* triclinic Mg16Sn8Ge8AsP31 (01-2) surface (space group P1, #1): r²SCAN (remark: may be polar) surface energy per unit area 0.91 J/m²